Computed values

## AuAlI4 (space group I-4, #82)
DFT-HSE06 results
volume: 42.1 Å³/atom

## Li4(OH)3Cl (space group P2_1/m, #11), conduction electrons
HSE06 with spin–orbit coupling results
highest power factor over relaxation time (300 K): 3.2 ×10¹⁰ W/(m K² s)
highest power factor over relaxation time (600 K): 9.0 ×10¹⁰ W/(m K² s)
highest power factor over relaxation time (900 K): 16 ×10¹⁰ W/(m K² s)

## Li3NbO4 (space group P2/c, #13), point defect Mg_Li, on the 2e position, fractional coordinates 0, 0.63, 0.25
r2SCAN with HSE06 band edges results
transition level above valence band (+1/0): 4.37 eV
transition level below conduction band (+1/0): 1.11 eV

## CaMgSb2 (space group Pnma, #62)
r2SCAN+rVV10 results
bulk modulus: 40 GPa

## crystalline NbAlN2 electrode on a-HfO2, with 7 interfacial O atoms per nm²
DFT-r2SCAN results
remark: a learned potential made the glass
work function of the parted electrode: 6.011 eV

## Zr3PdAu2Al3 (space group P-62m)
DFT-r2SCAN results
bulk modulus: 147 GPa

## X2-Y2SiO5 (space group C2/c), (31-2) surface
r2SCAN+rVV10 results
remark: perhaps lowered by a distortion
surface energy: 1.49 J/m2

## Pca21 Bi2MoO6(120) on C2/m Ca3V2O8(201)
r2SCAN+rVV10 with HSE06 band edges results
valence offset (film less substrate): 0.749 eV
conduction offset (film less substrate): -1.21 eV

## ordered CaHf0.5Zr0.5O3 (space group P2_1/c, #14)
DFT-r2SCAN results
vibrational free energy (50 K): 60 meV/atom
vibrational free energy (100 K): 59 meV/atom
vibrational free energy (200 K): 49 meV/atom
vibrational free energy (298 K): 32 meV/atom
vibrational free energy (600 K): -60 meV/atom
vibrational free energy (1000 K): -237 meV/atom

## ordered InP0.75Sb0.25 (space group Amm2, #38)
r2SCAN+SOC results
volume: 28.0 Å³/atom

## ScZr2Ni4Si4 (space group Immm)
DFT-r2SCAN results
plasma frequency: 2.36 eV
rms Fermi velocity: 2.23 ×10⁵ m/s
resistivity times mean free path: 24.7 ×10⁻¹⁶ Ω m²
lowest plasma frequency: 1.65 eV
highest plasma frequency: 2.77 eV
resistivity times mean free path along best axis: 17.0 ×10⁻¹⁶ Ω m²

## IrSbTe (space group P2_13, #198), point defect I_Te
DD-RSH-CAM results
remark: further charges may be stable
transition level above valence band (+1/0): 1.01 eV
transition level below conduction band (+1/0): 0.03 eV

## ordered Mg2Ta0.5Nb0.5N3 (space group Cm, #8), at 7.5 GPa
DFT-PBEsol results
lowest optical phonon at the zone centre (negative if imaginary): 137.7 cm⁻¹
mean electronic relative permittivity: 6.538
long-wavelength refractive index (mean over directions): 2.557

## Y3Sc3IrSi2 (space group P-62m, #189)
DFT-r2SCAN results
absorption of a small sphere in water (400 to 700 nm): 17 μm²/μm³
absorption of a small sphere in water (700 to 1350 nm): 6.2 μm²/μm³

## K2CdUTe4 (space group P2/m, #10)
r2SCAN+rVV10 results
states at Fermi level with spin-orbit coupling: 0.31 per eV per atom

## PbRhF6 (space group R-3m), on the lattice of BaRhF6
DFT-HSE06 results
net moment: 0.12 μB/atom

## SrMgBi2 (space group P4/nmm)
r2SCAN+rVV10 results
field gradient Vzz (Sr): 0.25 ×10²¹ V/m²
field gradient's asymmetry (Sr): 0.00
quadrupole coupling size (Sr): 1.83 MHz
highest NQR line (Sr): 0.306 MHz
field gradient Vzz (Mg): 0.07 ×10²¹ V/m²
field gradient's asymmetry (Mg): 0.00

## Cu2InAlS2TeSe (space group P1), 3 + 3 superlattice
DFT-r2SCAN results
energy of formation: -0.65 eV/atom

## RbZnCl3 (space group Cmc2_1, #36)
r2SCAN+rVV10 results
mean electron mass: 0.43 m_e

## MnTaS4 (space group P2/m, #10)
r2SCAN+rVV10 results
states at the Fermi level per eV per atom of its element (Mn 3d): 0.35
states at the Fermi level per eV per atom of its element (Ta 5d): 0.56
states at the Fermi level per eV per atom of its element (S 3p): 0.19

## cubic strontium fluoride (110)/cubic zinc aluminate (110) interface
r2SCAN+rVV10 results
work of separation: 1.08 J/m²
shortest distance across: 1.89 Å
interface dipole: -1.83 eV

## erbium monosilicide–silicon(111) interface, with segregated P
DFT-r2SCAN results
interface energy: 0.57 J/m²

## CaZr2TeO8 (space group Cmmm, #65), point defect Al_Zr
DD-RSH-CAM results
remark: further charges may be stable
transition level above valence band (+2/+1): 0.57 eV
transition level below conduction band (+2/+1): 4.88 eV
transition level above valence band (+1/-1): 2.66 eV
transition level below conduction band (+1/-1): 2.80 eV

## VP2S6 (space group P1, #1), T/K = 300
r2SCAN+rVV10 results
lattice thermal conductivity: 7.1 W/(m K)
isotopically pure lattice thermal conductivity: 7.2 W/(m K)
lattice thermal conductivity in 100 nm grains: 4.2 W/(m K)
lattice thermal diffusivity: 4.3 mm²/s
isochoric heat capacity: 1.65 MJ/(m³ K)
heat capacity weighted anharmonic linewidth percent of frequency: 1.1